r²SCAN+U gives Y2CrRuO7 (space group Imma) an incompressibility of 194 GPa.
DFT (PBEsol) predicts that Ga₅InSb₆ (space group P31m, trigonal) has an incompressibility of 49 GPa.
r²SCAN+rVV10 predicts that GaSCl (space group Pca21) has an incompressibility of 20 GPa.
r2SCAN meta-GGA gives Ni₁₆Mg₆As₇ (space group Fm-3m, cubic) an incompressibility of 151 GPa.
r2SCAN meta-GGA gives AuAg₃Sr₄ (space group Pmm2, orthorhombic) an incompressibility of 33 GPa.
Experiment gives HgS (P3221) a bulk modulus of 19.4 GPa (α (cinnabar), 298 K). r²SCAN+D3(BJ) predicts that cinnabar (HgS) (space group P3₂21, trigonal) has an incompressibility of 23 GPa.
DFT (PBEsol) gives Al₂In₂As₃Sb (space group Amm2, orthorhombic) an incompressibility of 58 GPa.
r2SCAN meta-GGA predicts that W₃Ti₂B₆ (space group I4₁md, tetragonal) has an incompressibility of 313 GPa.
r2SCAN meta-GGA predicts that Al₃GaGe₂SbAs₃ (space group R3m, rhombohedral) has an incompressibility of 68 GPa.
PET-MAD-S 1.6 (machine-learned potential) gives Zn₅MgS₂Se₂Te₂ (space group P1, triclinic) an incompressibility of 56 GPa.
r²SCAN+rVV10 predicts that InLa₂SrN (space group P4/mmm, tetragonal) has an incompressibility of 62 GPa.
r²SCAN+rVV10 gives CsPrCdTe3 (space group Cmcm) an incompressibility of 20 GPa.
r2SCAN meta-GGA gives YAgGa (space group Imm2) an incompressibility of 84 GPa.
r2SCAN meta-GGA predicts that AlInRh₂Fe₂Ti₂ (space group P-4m2, tetragonal) has an incompressibility of 159 GPa.
r2SCAN meta-GGA gives RbC₃O₃N₇ (space group Pca2₁, orthorhombic) an incompressibility of 16 GPa.
r²SCAN+U gives CoZnNa₂F₆ (space group P2₁/c, monoclinic) an incompressibility of 78 GPa.
r2SCAN meta-GGA predicts that Sr3Al4O9 (space group P-1) has an incompressibility of 91 GPa.
r²SCAN+U predicts that KNi(CO3)2 (space group R-3) has an incompressibility of 52 GPa.
r2SCAN meta-GGA gives Sr3CaPtO6 (space group R-3c) an incompressibility of 113 GPa.
r2SCAN meta-GGA gives IrRh₂Mg (space group Imm2, orthorhombic) an incompressibility of 224 GPa.
r²SCAN+rVV10 predicts that Pd₇Mg₅Li₁₇Ge₇Te₄ (space group R3m, rhombohedral) has an incompressibility of 56 GPa.
r2SCAN meta-GGA gives PdLaAs (space group I4₁md, tetragonal) an incompressibility of 100 GPa.
DFT (PBEsol) predicts that BiIn₂LuTe₄ (space group P2/m, monoclinic) (remark: doubtful: differences from other cells or methods may come from unequal k-meshes, smearings or other settings) has an incompressibility of 36 GPa.
r2SCAN meta-GGA predicts that RuCoF₆ (space group R-3, rhombohedral) has an incompressibility of 34 GPa.